Calculated properties

Compound  Symmetry  System  Method  Result
Nb3SiC(100) slab  Cmcm  terminated by Nb3SiC over Nb3SiC  DFT-r2SCAN  perpendicular relaxation of the outermost niobium atoms away from the slab's central plane -0.13 angstrom; perpendicular relaxation of the outermost silicon atoms away from the slab's central plane 0.17 angstrom; perpendicular relaxation of the outermost carbon atoms away from the slab's central plane -0.17 angstrom
BaTaS3(10-10) slab  P6_3/mmc  terminated by BaS over 2 S  DFT-r2SCAN  perpendicular relaxation of the outermost barium atoms away from the slab's central plane -0.48 angstrom; perpendicular relaxation of the outermost sulfur atoms away from the slab's central plane 0.02 angstrom
natisite-type Na2TiGeO5(101) slab  -  terminated by a half layer of Na over 2 O  DFT-r2SCAN  perpendicular relaxation of the outermost sodium atoms away from the slab's central plane -0.32 angstrom
ZrMo2O8  C2/c  (110) surface, ending in O over half a plane of Mo, O, O, 2 O and MoO  DFT-r2SCAN  perpendicular relaxation of the outermost oxygen atoms away from the slab's central plane -0.54 angstrom
BaCa2V2O8(01-15) slab  R-3  terminated by O over O and O  DFT-r2SCAN  perpendicular relaxation of the outermost oxygen atoms away from the slab's central plane -0.30 angstrom
C6H4AgN5(011) slab  P-1  terminated by H over CH, CH, C and CN  r²SCAN+rVV10  perpendicular relaxation of the outermost hydrogen atoms away from the slab's central plane 0.07 angstrom
LaPt3Al2(10-10) slab  P6/mmm  terminated by a half layer of LaPt over Al  DFT-r2SCAN  perpendicular relaxation of the outermost lanthanum atoms away from the slab's central plane 0.07 angstrom; perpendicular relaxation of the outermost platinum atoms away from the slab's central plane -0.04 angstrom
YCuS2(001) slab  Pnma  terminated by Cu over a half layer of S and 2 Y  DFT-r2SCAN  perpendicular relaxation of the outermost copper atoms away from the slab's central plane -0.36 angstrom